Calculated properties

## InGaSe3 (space group R3m, no. 160), two-dimensional crystal, 2-layer slab
PBE+D3(BJ) results
cleavage energy: 0.42 J m-2

## SnGeSb4Se8 (space group C2/m), sheet, 1 layer
PET-MAD-S 1.6 (machine-learned potential) results
remark: doubtful: it includes the strain energy of another functional's geometry
cleavage energy: 0.08 J m-2

## Janus SnSSe (space group P3m1), sheet, 4 layers
PBE+D3(BJ) results
cleavage energy: 0.37 J m-2

## TaAsBr (space group R3m, no. 160), two-dimensional crystal, 3-layer slab
PBE+D3(BJ) results
cleavage energy: 0.65 J m-2

## WMoS2Se2 (space group Pm), sheet, 2 layers
r2SCAN+D3(BJ) results
cleavage energy: 0.46 J m-2

## Mo2S3Se (space group P21/m), sheet, 1 layer
PET-MAD-S 1.6+D3(BJ) (machine-learned potential) results
cleavage energy: 0.44 J m-2

## indium(II) sulfide (space group P63/mmc, no. 194), two-dimensional crystal, 3-layer slab
PBE+D3(BJ) results
cleavage energy: 0.30 J m-2

## SnPtS4 (space group P2/m, no. 10), two-dimensional crystal, 4-layer slab
PBE+D3(BJ) results
cleavage energy: 0.45 J m-2

## HfSeTe (space group P3m1), sheet, 3 layers
PBE+D3(BJ) results
cleavage energy: 0.48 J m-2

## BiSbSe3 (space group R3m, no. 160), two-dimensional crystal, 1 monolayer
MACE-MPA-0+D3(BJ) (machine-learned potential) results
cleavage energy: 0.35 J m-2

## ordered WSe0.25Te1.75 (space group Pm, no. 6), two-dimensional crystal, 1 monolayer
PBE+D3(BJ) results
cleavage energy: 0.58 J m-2

## tungsten(IV) telluride (space group R3m, no. 160), two-dimensional crystal, 3-layer slab
rVV10 results
cleavage energy: 0.46 J m-2

## ZrSnSSe3 (space group Cm, no. 8), two-dimensional crystal, 1 monolayer
PET-MAD-S 1.6+D3(BJ) (machine-learned potential) results
cleavage energy: 0.31 J m-2

## shcherbinaite (divanadium pentoxide), two-dimensional crystal, 2-layer slab
DFT (LDA) results
cleavage energy: 0.53 J m-2

## CdSbSe3 (space group C2/m, no. 12), two-dimensional crystal, 1 monolayer
PBE+D3(BJ) results
cleavage energy: 0.35 J m-2

## ZrSnS4 (space group C2/m, no. 12), two-dimensional crystal, 1 monolayer
PBE+D3(BJ) results
cleavage energy: 0.35 J m-2